Calculations on ferric oxyhydroxide (P213) with r2SCAN+U yield a crystallographic density D_x of 4.66 g/cm3 and an energy relative to competing phases of 105 meV atom⁻¹. In the lab, FeO(OH) (goethite (α), Pnma) shows a density of 4.28 g/cm³. Calculations on fluorite-type lutetium dihydride with GGA-PBEsol yield an incompressibility of 99 GPa. With PET-OMat-S (machine-learned potential), we obtain for MoTaW2 (P4/mmm) a lowest q = 0 optical phonon frequency ν_opt (minus sign if imaginary) of 141.6 cm^-1. Calculations on KCOF3 (Pnma) with PBE0 yield a magnetization M of 0.00 μ_B/atom. With r²SCAN, we obtain for BaV2H6 (Fd-3m) a maximum local magnetic moment of 1.62 Bohr magnetons, a saturation magnetisation μ_0M_s of 0.00 T and an energy of the lowest non-ferromagnetic order relative to the ferromagnetic state of -318.1 meV per magnetic atom. Calculations on GaB2N2P (I-4m2) with GW (G0W0 from PBEsol) yield a theoretical minimum direct energy gap of 1.835 eV. Calculations on Pb2HfTiO6 (R3m) (compare: mixture) with GGA-PBEsol yield a PBEsol equilibrium volume of 13.08 Å³/atom and an E_form at the PBEsol level of -2.462 eV per atom. Calculations on ThBeGe (P63/mmc) with GGA-PBEsol yield a resistivity of a square wire of width 8 nm at 300 K of 43.0 μΩ cm. With PET-OMAD-S (machine-learned potential), we obtain for L12 TaCo3 (Pm-3m) a lowest q = 0 optical phonon frequency ν_opt (minus sign if imaginary) of 181.2 cm^-1. Calculations on 2H-silicon with GGA-PBEsol yield an arithmetic mean of the Voigt and Reuss shear moduli of 60.68 GPa, an E_VRH of 149.8 GPa, an elastic stiffness coefficient c11 of 185.7 GPa, an elastic stiffness coefficient c12 of 54.00 GPa and an elastic stiffness coefficient c13 of 38.79 GPa. Experimentally, Si (Fd-3m) has a shear modulus of 66.2 GPa. Experimentally, Si (diamond, Fd-3m) has a Young's modulus of 160 GPa. With r2SCAN+U, we obtain for KCo2F6 (Cm) a maximum local magnetic moment of 3.03 Bohr magnetons, a saturation magnetisation μ_0M_s of 0.00 T and an energy of the lowest non-ferromagnetic order relative to the ferromagnetic state of -90 meV per magnetic atom. With DFT-LDA, we obtain for a two-dimensional (2D) nanosheet of Ga3P3H2 (R3m) (1L nanosheet) a cleavage energy E_cl of 0.28 J/m2.